RbCuInF6 (Imma) by r²SCAN+U => Rb 4p orbital occupancy per atom 6.0, occupied Rb 4p band center relative to the valence band maximum -8.78 eV, Cu 3d orbital occupancy per atom 9.1, occupied Cu 3d band center relative to the valence band maximum -2.85 eV, In 5s orbital occupancy per atom 0.4, occupied In 5s band center relative to the valence band maximum -5.69 eV
Ca3PdSb2 (Pnma) by r²SCAN+rVV10 => Pd 4d orbital occupancy per atom 9.6, occupied Pd 4d band center relative to the valence band maximum -2.97 eV, Sb 5s orbital occupancy per atom 1.7, occupied Sb 5s band center relative to the valence band maximum -9.27 eV, Sb 5p orbital occupancy per atom 4.7, occupied Sb 5p band center relative to the valence band maximum -2.28 eV
orthorhombic Cs<sub>2</sub>KO<sub>2</sub>Pt (Pnnm) by r²SCAN+rVV10 => Cs 5p orbital occupancy per atom 5.9, occupied Cs 5p band center relative to the valence band maximum -9.81 eV, K 3p orbital occupancy per atom 5.9, occupied K 3p band center relative to the valence band maximum -14.99 eV, Pt 5d orbital occupancy per atom 8.6, occupied Pt 5d band center relative to the valence band maximum -2.64 eV
rhombohedral InNaO<sub>12</sub>P<sub>3</sub>Ta (R3c) by r²SCAN => P 3p orbital occupancy per atom 1.0, occupied P 3p band center relative to the valence band maximum -5.14 eV, O 2p orbital occupancy per atom 5.0, occupied O 2p band center relative to the valence band maximum -2.89 eV
cubic Ba<sub>4</sub>Cu<sub>3</sub>O<sub>9</sub>Sc (Pm-3n) by r²SCAN => O 2p orbital occupancy per atom 5.2, centroid of the occupied O 2p PDOS (E<sub>F</sub> = 0) -2.64 eV
cubic Ga<sub>16</sub>Ir<sub>7</sub>Ti<sub>6</sub> (Fm-3m) by r²SCAN => Ti 3d orbital occupancy per atom 2.9, centroid of the occupied Ti 3d PDOS (E<sub>F</sub> = 0) -1.40 eV, Ir 5d orbital occupancy per atom 8.1, centroid of the occupied Ir 5d PDOS (E<sub>F</sub> = 0) -3.10 eV, Ga 4s orbital occupancy per atom 1.0, centroid of the occupied Ga 4s PDOS (E<sub>F</sub> = 0) -7.38 eV
monoclinic Ag<sub>2</sub>Al<sub>2</sub>S<sub>3</sub>Se (C2) by r²SCAN => Ag 4d orbital occupancy per atom 9.9, occupied Ag 4d band center relative to the valence band maximum -2.70 eV, Al 3p orbital occupancy per atom 1.6, Se 4p orbital occupancy per atom 4.8, occupied Se 4p band center relative to the valence band maximum -2.44 eV, S 3p orbital occupancy per atom 4.9
monoclinic Mg(ClO<sub>3</sub>)<sub>2</sub>·6H<sub>2</sub>O (P2<sub>1</sub>/c) by r²SCAN+rVV10 => H 1s orbital occupancy per atom 0.4, occupied H 1s band center relative to the valence band maximum -6.75 eV, Cl 3p orbital occupancy per atom 2.4, occupied Cl 3p band center relative to the valence band maximum -6.63 eV, O 2p orbital occupancy per atom 4.9, occupied O 2p band center relative to the valence band maximum -3.09 eV
Ag6Ga5Al (C2/m) by r²SCAN => Ag 4d orbital occupancy per atom 9.8, centroid of the occupied Ag 4d PDOS (E<sub>F</sub> = 0) -5.40 eV, Ga 4s orbital occupancy per atom 1.3, centroid of the occupied Ga 4s PDOS (E<sub>F</sub> = 0) -6.04 eV, Ga 4p orbital occupancy per atom 2.2, centroid of the occupied Ga 4p PDOS (E<sub>F</sub> = 0) -3.92 eV
monoclinic B<sub>4</sub>Fr<sub>2</sub>GeO<sub>9</sub> (C2) by r²SCAN => Ge 4s orbital occupancy per atom 0.6, occupied Ge 4s band center relative to the valence band maximum -8.46 eV, Ge 4p orbital occupancy per atom 1.0, occupied Ge 4p band center relative to the valence band maximum -5.05 eV, B 2p orbital occupancy per atom 1.1, occupied B 2p band center relative to the valence band maximum -5.08 eV
monoclinic As<sub>2</sub>KNpO<sub>8</sub> (C2/m) by r²SCAN+U => As 4s orbital occupancy per atom 0.5, occupied As 4s band center relative to the valence band maximum -8.38 eV, As 4p orbital occupancy per atom 1.2, occupied As 4p band center relative to the valence band maximum -4.66 eV, O 2p orbital occupancy per atom 4.8, occupied O 2p band center relative to the valence band maximum -2.55 eV
tetragonal AgBaGeIr (P4/nmm) by r²SCAN => Ge 4s orbital occupancy per atom 1.6, centroid of the occupied Ge 4s PDOS (E<sub>F</sub> = 0) -9.02 eV, Ge 4p orbital occupancy per atom 3.2, centroid of the occupied Ge 4p PDOS (E<sub>F</sub> = 0) -3.49 eV
trigonal O<sub>6</sub>PdTeTi (P-31c) by r²SCAN => Te 5p orbital occupancy per atom 1.2, occupied Te 5p band center relative to the valence band maximum -6.23 eV, O 2p orbital occupancy per atom 4.9, occupied O 2p band center relative to the valence band maximum -3.37 eV
monoclinic Ca<sub>2</sub>Ga<sub>2</sub>GeO<sub>7</sub> (P2<sub>1</sub>) by r²SCAN => Ga 4s orbital occupancy per atom 0.5, occupied Ga 4s band center relative to the valence band maximum -5.12 eV, Ga 4p orbital occupancy per atom 0.8, occupied Ga 4p band center relative to the valence band maximum -2.96 eV, Ge 4s orbital occupancy per atom 0.6, occupied Ge 4s band center relative to the valence band maximum -6.69 eV
fluorite O<sub>2</sub>Pa by r²SCAN => Pa 6d orbital occupancy per atom 1.5, centroid of the occupied Pa 6d PDOS (E<sub>F</sub> = 0) -7.06 eV, Pa 5f orbital occupancy per atom 1.7, centroid of the occupied Pa 5f PDOS (E<sub>F</sub> = 0) -3.00 eV, O 2p orbital occupancy per atom 4.6, centroid of the occupied O 2p PDOS (E<sub>F</sub> = 0) -6.27 eV
monoclinic C<sub>8</sub>H<sub>10</sub>N<sub>4</sub> (P2<sub>1</sub>/c) by r²SCAN+rVV10 => C 2p orbital occupancy per atom 2.7, occupied C 2p band center relative to the valence band maximum -4.94 eV, H 1s orbital occupancy per atom 0.6, occupied H 1s band center relative to the valence band maximum -6.52 eV, N 2p orbital occupancy per atom 4.1, occupied N 2p band center relative to the valence band maximum -3.90 eV
hexagonal PSi<sub>3</sub>Zr<sub>5</sub> (P6<sub>3</sub>/mcm) by r²SCAN => Zr 4d orbital occupancy per atom 3.2, centroid of the occupied Zr 4d PDOS (E<sub>F</sub> = 0) -2.19 eV, Si 3p orbital occupancy per atom 3.0, centroid of the occupied Si 3p PDOS (E<sub>F</sub> = 0) -2.62 eV, P 3p orbital occupancy per atom 3.5, centroid of the occupied P 3p PDOS (E<sub>F</sub> = 0) -4.09 eV
orthorhombic NSc<sub>3</sub>Sn (Cmmm) by r²SCAN => Sc 3d orbital occupancy per atom 1.8, centroid of the occupied Sc 3d PDOS (E<sub>F</sub> = 0) -2.38 eV, Sn 5s orbital occupancy per atom 1.4, centroid of the occupied Sn 5s PDOS (E<sub>F</sub> = 0) -8.17 eV, Sn 5p orbital occupancy per atom 3.3, centroid of the occupied Sn 5p PDOS (E<sub>F</sub> = 0) -2.82 eV
rhombohedral Au<sub>2</sub>BiSb<sub>3</sub> (R-3) by r²SCAN+rVV10 => Au 5d orbital occupancy per atom 9.5, centroid of the occupied Au 5d PDOS (E<sub>F</sub> = 0) -5.41 eV, Bi 6s orbital occupancy per atom 1.9, centroid of the occupied Bi 6s PDOS (E<sub>F</sub> = 0) -11.05 eV, Bi 6p orbital occupancy per atom 3.2, centroid of the occupied Bi 6p PDOS (E<sub>F</sub> = 0) -3.10 eV
Sr3Sn2N2 (P21/m) by r²SCAN+rVV10 => Sn 5s orbital occupancy per atom 1.5, centroid of the occupied Sn 5s PDOS (E<sub>F</sub> = 0) -6.87 eV, Sn 5p orbital occupancy per atom 2.7, centroid of the occupied Sn 5p PDOS (E<sub>F</sub> = 0) -2.16 eV, N 2p orbital occupancy per atom 4.6, centroid of the occupied N 2p PDOS (E<sub>F</sub> = 0) -2.09 eV
orthorhombic FeNbTa (Ima2) by r²SCAN => Ta 5d orbital occupancy per atom 4.0, centroid of the occupied Ta 5d PDOS (E<sub>F</sub> = 0) -2.00 eV, Nb 4d orbital occupancy per atom 4.3, centroid of the occupied Nb 4d PDOS (E<sub>F</sub> = 0) -2.01 eV, Fe 3d orbital occupancy per atom 6.8, centroid of the occupied Fe 3d PDOS (E<sub>F</sub> = 0) -2.39 eV
Cs3Li2NpBr9 (P-3m1) by r²SCAN+U => Cs 5p orbital occupancy per atom 6.0, occupied Cs 5p band center relative to the valence band maximum -6.87 eV, Np 6d orbital occupancy per atom 2.3, Np 5f orbital occupancy per atom 3.8, occupied Np 5f band center relative to the valence band maximum -1.43 eV, Br 4p orbital occupancy per atom 5.5
tetragonal Co<sub>4</sub>Ge<sub>4</sub>ScSn<sub>2</sub> (I-42m) by r²SCAN => Sn 5p orbital occupancy per atom 2.6, centroid of the occupied Sn 5p PDOS (E<sub>F</sub> = 0) -4.32 eV, Ge 4s orbital occupancy per atom 1.5, centroid of the occupied Ge 4s PDOS (E<sub>F</sub> = 0) -9.22 eV, Ge 4p orbital occupancy per atom 2.8, centroid of the occupied Ge 4p PDOS (E<sub>F</sub> = 0) -3.98 eV
Ra2CrN3 (P-1) by r²SCAN => Cr 3d orbital occupancy per atom 4.4, occupied Cr 3d band center relative to the valence band maximum -3.52 eV, N 2p orbital occupancy per atom 4.3, occupied N 2p band center relative to the valence band maximum -3.04 eV